Q: What does r2SCAN meta-GGA give for hafnium iridium boride (Hf3Ir5B2) (P4/mbm)?
A: The C_abs/V of a small sphere in water (400–700 nm) is 11 μm²/μm³ and the C_abs/V of a small sphere in water (700–1350 nm) is 2.4 μm²/μm³.

Task: estimate the r2SCAN meta-GGA result for protactinium tin nitride (PaSnN) (P4/nmm).
Answer: C_abs/V of a small sphere in water (400–700 nm) 14 μm²/μm³ and C_abs/V of a small sphere in water (700–1350 nm) 4.6 μm²/μm³

Task: estimate the r2SCAN meta-GGA result for Li3NdBi2 intermetallic (P-3m1).
Answer: C_abs/V of a small sphere in water (400–700 nm) 11 μm²/μm³ and C_abs/V of a small sphere in water (700–1350 nm) 2.6 μm²/μm³

Q: What does r2SCAN meta-GGA give for Ta2Nb2Pd (I4/mmm)?
A: The C_abs/V of a small sphere in water (400–700 nm) is 14 μm²/μm³ and the C_abs/V of a small sphere in water (700–1350 nm) is 3.2 μm²/μm³.

Q: What does r2SCAN meta-GGA give for lanthanum ruthenium silicide (La2RuSi3) (Fmmm)?
A: The C_abs/V of a small sphere in water (400–700 nm) is 14 μm²/μm³ and the C_abs/V of a small sphere in water (700–1350 nm) is 6.6 μm²/μm³.

Q: What does r2SCAN meta-GGA give for lanthanum nickel gold nitride (La2NiAuN) (P4/mmm)?
A: The C_abs/V of a small sphere in water (400–700 nm) is 28 μm²/μm³ and the C_abs/V of a small sphere in water (700–1350 nm) is 8.2 μm²/μm³.